compound & symmetry & theory & remark & result \\
\hline
RhNbO$_4$ & Pca2$_1$ & DFT (r2SCAN) & - & magnetic moment 0.00 μB/formula unit \\
corundum-type vanadium(III) oxide & - & TASK & other calculations of this phase find no net moment & total magnetic moment 4.0 μB/formula unit \\
Zr$_2$Rh$_2$In & P4/mbm & DFT (PBE) & - & magnetic moment 0.00 μB per formula unit \\
Fe$_8$Co$_4$NiPd$_3$ & Pmm2 & optB88-vdW & another spin order may be lower & net magnetic moment 28.68 μB per formula unit \\
Ag$_2$HgSnS$_4$ & I$\bar{4}$2m & DFT (r2SCAN) & - & magnetic moment 0.00 μB per formula unit \\
KGeF$_3$ & R3m & r2SCAN+rVV10 & - & magnetic moment 0.00 μB per formula unit \\
PdFe$_6$ & C2/m & DFT (r2SCAN) & - & total magnetic moment per formula unit 16.84 μB \\
MgFe$_2$B$_2$ & I4/mmm & hybrid DFT (HSE06) & - & total magnetic moment 0.00 μB/formula unit \\
V$_2$MnRu$_2$Ir & I4/mmm & MGGAC & not the ground state & magnetic moment per formula unit 5.49 μB \\
CaPt & Cmcm & DFT (PBE) & - & M$_{tot}$ per f.u. 0.00 μ_B \\
Ca$_2$BiIrO$_6$ & R$\bar{3}$ & DFT (r2SCAN) & - & M$_{tot}$ 0.00 μB per formula unit \\
RbZnPuF6 & Imma & DFT (r2SCAN) & - & net magnetic moment 5.00 μB per formula unit \\